Computed values

Tl11Cd2Cs5 [Amm2] by r2SCAN meta-GGA → energy above the convex hull 0.0 meV/atom, cohesive energy of the solid 1.76 eV/atom, density of states at the Fermi level 0.25 per eV per atom, γ_band 10.6 mJ/(mol K²), crystallographic density Dx 7.39 g/cm^3, ΔEf with SOC -0.210 eV/atom